DFT results

When CuGeO3 (Pmma) is measured, the density is 5.1 g/cm³ (300 K). According to r²SCAN+U, copper metagermanate in P2_1/c, no. 14 has a density of 5.98 g/cm³ and an energy above competing phases of 61 meV/atom.
At the HSE06 hybrid DFT level, F on O's site next to N on O's site in cubic Sc2O3 in Ia-3 (remark: the host may rearrange around F_O–N_O(+5)) shows a net spin moment (charge +5) of 1 μB.
At the r²SCAN+rVV10 level, amorphous Zn74Ga26 oxide (remark: a learned potential made the glass) shows a mean Born charge (Ga) of 2.82 e, a mean Born charge (O) of -2.03 e and a mean Born charge (Zn) of 2.10 e.
At the r2SCAN meta-GGA level, Mg4ZnTa3N8 in R-3m shows a width of hyperbolic range of 0.12 eV and a mean interband ε2 from 800 to 2500 nm of 0.97.
At the r2SCAN meta-GGA level, LaPtIn2 in Cmcm, no. 63 shows an electrons per atom (filled shells, In 5s) of 1.1, a band centre from the Fermi level (filled shells, In 5s) of -5.84 eV, an electrons per atom (filled shells, In 5p) of 2.1 and a band centre from the Fermi level (filled shells, In 5p) of -2.73 eV.
According to r²SCAN+rVV10 shifted to the HSE06 gap, LiAu3TiTe4 in P-43m has a refractive index at long wavelengths of 3.23, an electronic permittivity of 10.5, a refractive index at 589 nm of 4.67, an onset of direct absorption at 1 per μm of 1.81 eV, a calculated onset above band gap of 0.29 eV and an onset of direct absorption at 10 per μm of 1.86 eV.
According to optPBE-vdW, Sr2Zn4Ga3Sn in P-4m2, no. 115 ((110) biaxial strain, ε = -1.2%) has a calculated band gap of 0.0 eV.
At the DFT (PBEsol) level, Ta8In in I4/mmm, no. 139 (at the lattice parameters of Ta8Al) (remark: without LO-TO splitting) shows a highest zone-center phonon of 194 cm⁻¹.
According to HSE06 hybrid DFT, KRhSe2 in R-3m (-1% uniaxial strain along [0001]) (remark: doubtful) has a hole mass (harmonic mean over directions) of 1.364 m_e.
According to Boltzmann equation in PET-MAD, on a structure that the potential relaxed and DFT didn't, LiZnSCl in R3m (temperature: 300) has a share of the lattice thermal conductivity that is tunnelling between modes at 300 K by the Boltzmann equation in a learned potential of 0.98 %, a share of the heat-carrying phonons' scattering that is by four-phonon collisions at 300 K by the Boltzmann equation in a learned potential of 14.5 %, a free path beyond which half of the heat is carried at 300 K by the Boltzmann equation in a learned potential of 70.7 nm, a lattice thermal conductivity along a at 300 K by the Boltzmann equation in a learned potential of 14.21 W/(m K), a lattice thermal conductivity along b at 300 K by the Boltzmann equation in a learned potential of 14.21 W/(m K) and a lattice thermal conductivity along c at 300 K by the Boltzmann equation in a learned potential of 7.29 W/(m K).
According to r2SCAN meta-GGA, WRh6Pt in C2/m has an interband ε2 (3 eV) of 23 and an interband ε2 (5 eV) of 6.0.
At the HSE06 hybrid DFT level, KTmSnCl6 in P312, no. 149 (remark: 4f levels left out) shows a calculated band gap of 4.7 eV.
According to r²SCAN with HSE06 band edges, an interstitial H atom in Cu2CdSiSe4 in Pmn2_1, no. 31 (in the growth environment that most promotes this defect) has a formation energy with Fermi level in mid gap of 1.83 eV.
At the r2SCAN meta-GGA level, ZrCo4Ge6 in I-42m, no. 121 shows a plasma frequency of 2.82 eV, a rms Fermi velocity of 3.19 ×10⁵ m/s, a resistivity times mean free path of 21.1 ×10⁻¹⁶ Ω m², a lowest plasma frequency of 2.29 eV, a highest plasma frequency of 3.05 eV and a resistivity times mean free path along best axis of 18.5 ×10⁻¹⁶ Ω m².
According to r²SCAN shifted to the HSE06 gap, NbP2S8 in P-4n2 has a refractive index at long wavelengths of 2.35, an electronic permittivity of 5.51, a refractive index at 589 nm of 2.50, a birefringence at long wavelengths of 0.178, a birefringence at 589 nm of 0.255 and an onset of direct absorption at 1 per μm of 2.64 eV.
According to r2SCAN meta-GGA, Nb2Fe3Ru in R-3m, no. 166 has a states at the Fermi level per eV per atom of its element (Nb 4d) of 0.82, a states at the Fermi level per eV per atom of its element (Fe 3d) of 0.56 and a states at the Fermi level per eV per atom of its element (Ru 4d) of 0.64.